With r²SCAN, we obtain for Mg3Pd6Zn (space group P21/m) a first-neighbor distance r(Pd–Zn) of 2.54 Å, a first-neighbor distance r(Mg–Pd) of 2.59 Å and a first-neighbor distance r(Pd–Pd) of 2.72 Å. Calculations on O12 P4 V1 (space group C2/c) with r2SCAN+U yield a first-neighbor distance r(P–O) of 1.45 Å and a first-neighbor distance r(V–O) of 1.88 Å. With r²SCAN, we obtain for orthorhombic Dy2TiO5 a first-neighbor distance r(Ti–O) of 1.77 Å and a first-neighbor distance r(Dy–O) of 2.27 Å. With r²SCAN, we obtain for YScNiIr intermetallic (space group F-43m) a first-neighbor distance r(Sc–Ni) of 2.85 Å, a first-neighbor distance r(Y–Ir) of 2.85 Å and a first-neighbor distance r(Y–Ni) of 2.85 Å.